DFT results

[r2SCAN+rVV10] tetragonal Tl2PbBr2F2 (space group #139): energy above hull = 80 meV/atom, cohesive energy = 3.37 eV/atom, density = 7.14 g/cm³, formation energy with spin-orbit coupling = -1.476 eV/atom
[r2SCAN+rVV10] monoclinic MnS6F2 (space group #12), (010) in-plane biaxial strain of -2.4%: net magnetic moment = 0.56 μB per atom
[r2SCAN+D3] δ′-LiAl3 (space group Pm-3m): bulk modulus = 73 GPa
[PBEsol with spin–orbit coupling] ε-hafnium(II) hydride: electron phonon coupling lambda = 0.19, three lowest branches share of lambda = 82 %, superconducting temperature = 0.00 K, superconducting temperature anisotropic = 0.00 K, Sommerfeld coefficient with phonon enhancement = 1.2 mJ/(K² mol of formula units), states of both spins at Fermi level = 0.14 per eV per atom
[TPSS] orthorhombic CsAlSe2 (space group #71), under 8 GPa: volume = 26.1 Å³ per atom
[r2SCAN meta-GGA] monoclinic Ti4RhIr (space group #12): elastic constant (C11) = 277 GPa, elastic constant (C12) = 128 GPa, elastic constant (C13) = 118 GPa, elastic constant (C22) = 325 GPa, elastic constant (C23) = 117 GPa, elastic constant (C33) = 329 GPa
[r2SCAN meta-GGA] monoclinic V5Se2S2 (space group #12): field gradient Vzz (Se) = 4.16 ×10²¹ V/m², field gradient's asymmetry (Se) = 0.89, field gradient Vzz (S) = 1.03 ×10²¹ V/m², field gradient's asymmetry (S) = 0.25, quadrupole coupling size (S) = 1.73 MHz, highest NQR line (S) = 0.872 MHz
[r2SCAN meta-GGA] monoclinic Ag3Cd2PuO6 (space group #12): energy above hull = 20 meV/atom, cohesive energy = 3.94 eV/atom, density = 7.76 g/cm³, formation energy with spin-orbit coupling = -1.384 eV/atom
[r2SCAN+rVV10] Ga2Sn2Se5 (space group Pna21): electron mass (along b) = 0.28 m_e, electron mass (along c) = 0.40 m_e, electron mass (along a) = 2.1 m_e
[GGA-PBEsol] cubic MnCo2Al (space group #225): volume = 11.1 Å³ per atom
[r2SCAN meta-GGA] Ni2Zn2Ga (space group C2/m): reflectance (450 nm) = 44 %, reflectance (550 nm) = 43 %, reflectance (633 nm) = 51 %, reflectance (650 nm) = 53 %
[GGA-PBEsol] alpha-TiCu4: density of states within about 0.4 eV of the Fermi level = 0.562 states/eV per atom
[r2SCAN meta-GGA] orthorhombic Pd2Cu2Ag3 (space group #65): field gradient Vzz (Pd) = -3.23 ×10²¹ V/m², field gradient's asymmetry (Pd) = 0.05, quadrupole coupling size (Pd) = 51.5 MHz, highest NQR line (Pd) = 15.4 MHz, field gradient Vzz (Cu) = 1.42 ×10²¹ V/m², field gradient's asymmetry (Cu) = 0.09
[r2SCAN+U] Cu2MnF8 (space group Fmm2): field gradient Vzz (Mn) = -3.91 ×10²¹ V/m², field gradient's asymmetry (Mn) = 0.12, quadrupole coupling size (Mn) = 31.2 MHz, highest NQR line (Mn) = 9.33 MHz
[HSE06 with spin–orbit coupling] In0.6875Ga0.3125As0.8125Sb0.1875–In0.5625Ga0.4375As0.6875Sb0.3125 heterointerface, (110) orientation, at the in-plane lattice constant of GaSb: electron barrier from the first layer into the second = 0.118 eV, hole barrier from the first layer into the second = -0.090 eV, calculated first layer's gap = 0.101 eV, calculated second layer's gap = 0.128 eV
[r2SCAN with HSE06 band edges] X2-lutetium orthosilicate (space group #15), Zr-for-Lu substitution (Zr_Lu), frac. coords [0.14, 0.12, 0.84], Wyckoff symbol 8f: zero phonon line (hole capture at charge 0) = 5.29 eV, relaxation energy (hole capture at charge 0) = 1.24 eV, mean phonon energy (hole capture at charge 0) = 68 meV, lower bound on the Huang Rhys factor (hole capture at charge 0) = 18.2, classical barrier to nonradiative capture (hole capture at charge 0) = 3.30 eV, emission peak if radiative (hole capture at charge 0) = 4.05 eV